{"formula": "RuAsP", "sg": "Pmn2_1", "xc": "DFT-HSE06", "theoretical direct band gap [eV]": 1.68}
{"formula": "K(NH3)2Br", "sg": "C2/c", "xc": "DFT-HSE06", "theoretical direct band gap [eV]": 5.36, "theoretical band gap with SOC [eV]": 5.27}
{"formula": "Cs2KPuBr6", "sg": "Fm-3m", "xc": "r²SCAN+rVV10", "theoretical direct band gap [eV]": 1.13, "theoretical band gap with SOC [eV]": 0.87}
{"formula": "RbNaIn2Br4", "sg": "P2/m", "xc": "DFT-HSE06", "theoretical direct band gap [eV]": 2.93, "theoretical band gap with SOC [eV]": 2.89}
{"formula": "Sr2Cu3O4I2", "sg": "I4/mmm", "xc": "DFT-HSE06", "theoretical direct band gap [eV]": 2.53}
{"formula": "BaSnI4", "sg": "C2/m", "xc": "r²SCAN+rVV10", "theoretical direct band gap [eV]": 2.58, "theoretical band gap with SOC [eV]": 2.21}
{"formula": "BaNpO4", "sg": "Pbcm", "xc": "DFT-HSE06", "theoretical direct band gap [eV]": 3.79, "theoretical band gap with SOC [eV]": 3.41}
{"formula": "Na4Ni3Sb2O10", "sg": "C2/m", "xc": "r²SCAN+U", "theoretical direct band gap [eV]": 2.79, "theoretical band gap with SOC [eV]": 2.77}
{"formula": "Cs7AgPb8", "sg": "Pa-3", "xc": "DFT-HSE06", "theoretical direct band gap [eV]": 1.08, "theoretical band gap with SOC [eV]": 0.83}
{"formula": "Tl2ThBr6", "sg": "P2_1/c", "xc": "DFT-HSE06", "theoretical direct band gap [eV]": 4.63, "theoretical band gap with SOC [eV]": 4.27}
{"formula": "C20H28MnNa2O26", "sg": "C2/m", "xc": "DFT-HSE06", "theoretical direct band gap [eV]": 2.57}
{"formula": "KCuFeCl5", "sg": "C2/c", "xc": "r²SCAN+U+rVV10", "theoretical direct band gap [eV]": 0.40}